V2Te3 in P21/m / DFT (r2SCAN) / vanadium 3d density of states at the Fermi energy per eV per vanadium atom 0.29 / tellurium 5s density of states at the Fermi energy per eV per tellurium atom 0.002 / tellurium 5p density of states at the Fermi energy per eV per tellurium atom 0.063
Sr2RhPd3Bi4 in P-4m2 / r²SCAN+rVV10 / strontium 4d density of states at the Fermi energy per eV per strontium atom 0.45 / rhodium 4d density of states at the Fermi energy per eV per rhodium atom 1.08 / palladium 4d density of states at the Fermi energy per eV per palladium atom 0.29 / bismuth 6s density of states at the Fermi energy per eV per bismuth atom 0.049 / bismuth 6p density of states at the Fermi energy per eV per bismuth atom 0.55
Er2Mo2C3 in C2/m / DFT (r2SCAN) / erbium 5d density of states at the Fermi energy per eV per erbium atom 0.33 / molybdenum 4d density of states at the Fermi energy per eV per molybdenum atom 0.64 / carbon 2p density of states at the Fermi energy per eV per carbon atom 0.12
Cu2Zn4Al in Cmmm / DFT (r2SCAN) / copper 3d density of states at the Fermi energy per eV per copper atom 0.055 / zinc 3d density of states at the Fermi energy per eV per zinc atom 0.006 / aluminum 3p density of states at the Fermi energy per eV per aluminum atom 0.24
Ti2VFe3 in P4/mmm / DFT (r2SCAN) / titanium 3d density of states at the Fermi energy per eV per titanium atom 0.38 / vanadium 3d density of states at the Fermi energy per eV per vanadium atom 0.46 / iron 3d density of states at the Fermi energy per eV per iron atom 0.55
Ba2Pt4CuSb3 in P-4m2 / DFT (r2SCAN) / barium 5d density of states at the Fermi energy per eV per barium atom 0.40 / platinum 5d density of states at the Fermi energy per eV per platinum atom 0.34 / copper 3d density of states at the Fermi energy per eV per copper atom 0.13 / antimony 5s density of states at the Fermi energy per eV per antimony atom 0.032 / antimony 5p density of states at the Fermi energy per eV per antimony atom 0.45
Fe3Pd in P4/mmm / DFT (r2SCAN) / iron 3d density of states at the Fermi energy per eV per iron atom 0.70 / palladium 4d density of states at the Fermi energy per eV per palladium atom 0.40
LaNi2 in P6/mmm / DFT (r2SCAN) / lanthanum 5d density of states at the Fermi energy per eV per lanthanum atom 0.48 / lanthanum 4f density of states at the Fermi energy per eV per lanthanum atom 0.031 / nickel 3d density of states at the Fermi energy per eV per nickel atom 0.26
LaAl2Ge2 in I4/mmm / DFT (r2SCAN) / lanthanum 5d density of states at the Fermi energy per eV per lanthanum atom 0.78 / lanthanum 4f density of states at the Fermi energy per eV per lanthanum atom 0.14 / aluminum 3p density of states at the Fermi energy per eV per aluminum atom 0.12 / germanium 4s density of states at the Fermi energy per eV per germanium atom 0.043 / germanium 4p density of states at the Fermi energy per eV per germanium atom 0.20
SrIr2Al9 in P6/mmm / DFT (r2SCAN) / strontium 4d density of states at the Fermi energy per eV per strontium atom 0.14 / iridium 5d density of states at the Fermi energy per eV per iridium atom 0.090 / aluminum 3p density of states at the Fermi energy per eV per aluminum atom 0.10
MgMnPt6 in P4/mmm / DFT (r2SCAN) / manganese 3d density of states at the Fermi energy per eV per manganese atom 0.24 / platinum 5d density of states at the Fermi energy per eV per platinum atom 0.82
Ag6InSb in Pmm2 / DFT (r2SCAN) / silver 4d density of states at the Fermi energy per eV per silver atom 0.048 / indium 5s density of states at the Fermi energy per eV per indium atom 0.083 / indium 5p density of states at the Fermi energy per eV per indium atom 0.58 / antimony 5s density of states at the Fermi energy per eV per antimony atom 0.045 / antimony 5p density of states at the Fermi energy per eV per antimony atom 0.52
Ca2Pt6Si3 in P-62m / DFT (r2SCAN) / calcium 3d density of states at the Fermi energy per eV per calcium atom 0.20 / platinum 5d density of states at the Fermi energy per eV per platinum atom 0.27 / silicon 3p density of states at the Fermi energy per eV per silicon atom 0.34
Ti2Ni9In in P4/mmm / DFT (r2SCAN) / titanium 3d density of states at the Fermi energy per eV per titanium atom 0.16 / nickel 3d density of states at the Fermi energy per eV per nickel atom 0.55 / indium 5s density of states at the Fermi energy per eV per indium atom 0.035 / indium 5p density of states at the Fermi energy per eV per indium atom 0.090
RuPd3Pt4 in I4/mmm / DFT (r2SCAN) / ruthenium 4d density of states at the Fermi energy per eV per ruthenium atom 1.27 / palladium 4d density of states at the Fermi energy per eV per palladium atom 1.35 / platinum 5d density of states at the Fermi energy per eV per platinum atom 1.20
AuSnTe4 in P2/m / r²SCAN+rVV10 / gold 5d density of states at the Fermi energy per eV per gold atom 0.17 / tin 5s density of states at the Fermi energy per eV per tin atom 0.21 / tin 5p density of states at the Fermi energy per eV per tin atom 0.085 / tellurium 5s density of states at the Fermi energy per eV per tellurium atom 0.019 / tellurium 5p density of states at the Fermi energy per eV per tellurium atom 0.41